Computed values

* RbRaYWO6 (F-43m): r²SCAN theoretical energy band gap 2.93 eV
* BiGaTe (Pm), at 300 kelvin: r²SCAN+rVV10 median phonon group velocity (heat-carrying modes, κ_max direction) 1.1 km s⁻¹, median relaxation time of heat-carrying phonons along the highest-κ direction 26 ps
* PtAu4Zn4 (I4/mmm): r²SCAN cell volume per atom 15.7 Å³ per atom
* I-42d ZnSnSb2(110)/P-4m2 CdZnTe2(100) [zincblende (110)] interface: r²SCAN+rVV10 W_sep 0.99 J m⁻², closest approach of atoms across the junction 2.59 angstrom, dipole-induced energy shift at the interface -0.05 eV
* La3POS2 (C2/m): r²SCAN (remark: doubtful) hole conductivity effective mass (directional harmonic mean) 5.719 m_e
* NaCl-type GaTe: r²SCAN maximum phonon frequency 154 cm^-1, average phonon wavenumber 91 cm^-1, ΘD from the first moment of the phonon DOS 175 K, maximum phonon gap 0 cm^-1, zero-point vibrational energy 17.0 meV per atom, cv at 298 K 0.248 J/(g K) [expt.: GaTe (monoclinic, C2/m): Debye temperature 158 K]
* BaIn2Sb4 (Pnma): HSE06 with spin-orbit coupling where it matters, over all directions electron band mass 0.23 m_e
* ordered Hf0.5Zr0.5O2 (Pc), nearest-neighbor W_{Hf}–V_{O} pair, atomically ordered alloy: r²SCAN (remark: some electrons of W_Hf–v_O(-3) may be the host's own; some electrons of W_Hf(-3) may be the host's own) complex binding energy (energy cost of separating the pair) for (W_{Hf}-V_{O})′′′ from W_{Hf}′′′ + V_{O}^{×} 1.63 eV
* MgAl2Se4 (I-42m): r²SCAN+rVV10 hull distance 18 meV per atom, cohesion energy 4.01 eV atom⁻¹, density 3.76 g cm⁻³
* CrTa3(PO4)6 (R3): HSE06 max. abs. magnetic moment per Cr atom (within atomic spheres) 2.45 Bohr magnetons
* MnPtNi2 (P4/mmm): r²SCAN (remark: doubtful) net magnetic moment μ 1.35 μ_B/atom
* Mn2Pd2Au5 (Cc): r²SCAN DOS(EF) (with SOC) 0.26 per eV per atom
* Ni2Rh5Ir2 (P-1): r²SCAN + SOC MCA constant 1.85 MJ/m³, magnetocrystalline energy 0.69 meV per magnetic atom, anisotropy field 18 T, magnetic hardness parameter 6.05, upper bound on (BH)_max 13 kJ/m³, spin-only saturation magnetization μ₀M_s 0.25 T
* Lu3AlO6 (Cmc21), Cl on O's site, site 4a at 0 0.46 0.71: r²SCAN with HSE06 band edges free-to-bound emission linewidth at 300 K (hole capture in charge state 0) 0.75 eV
* ZnFeO(BO3) (Pmc21): r²SCAN+U avg. Bader vol. (Zn) 8.6 Å3, avg. Bader vol. (Fe) 7.8 Å3, avg. Bader vol. (B) 1.6 Å3, avg. Bader vol. (O) 12.5 Å3
* PbNiTeO6 (P-31c): r²SCAN+U net magnetic moment μ 0.00 μ_B/atom
* CdCl2-type CdBr2 (R-3m): r²SCAN+rVV10 and r²SCAN centre wavenumber of the strongest Raman band 149 cm^-1, area % of the strongest Raman peak 69, scattering efficiency of the strongest Raman-active phonon 540 ×10⁻⁹ per cm per sr, Raman scattering efficiency dS/dΩ summed over all modes 780 ×10⁻⁹ per cm per sr, average electronic contribution to the dielectric constant 3.83
* PuOI (P4/nmm): r²SCAN+rVV10 formation energy from the elements -2.71 eV atom⁻¹
* M'-YTaO4 (P2/c), point defect Y_{i}: HSE06 E(+2/+3) - E_VBM 3.75 eV, E_CBM - E(+2/+3) 1.92 eV
* LiZnPS4 (I-4): r²SCAN band center of the strongest IR absorption 548 cm^-1, maximum IR mode intensity 968 km/mol, sum of infrared (IR) band intensities 2521 km/mol, largest ωLO among the polar modes 585 cm^-1
* SrPdH4 (Immm), shear strain of +3% between the [001] and [100] directions: PBEsol lowest zone-centre optic mode frequency (negative when imaginary) 109.0 cm^-1, direction-averaged optical dielectric constant 5.865, n_avg (long-wavelength limit, mean over directions) 2.422
* CaLiBi (I4/mmm), cell parameters taken from CaMgBi: r²SCAN lowest zone-centre optic mode frequency (negative when imaginary) 48.55 cm^-1
* Hf6CuC4 (Cmcm): r²SCAN average partial charge on hafnium by Bader partitioning 1.75 e, average partial charge on copper by Bader partitioning -1.83 e, average partial charge on carbon by Bader partitioning -2.17 e
* Ag2CdSiS4 (Pmn21): PBEsol (remark: doubtful) direction-averaged optical dielectric constant 6.823, n_avg (long-wavelength limit, mean over directions) 2.612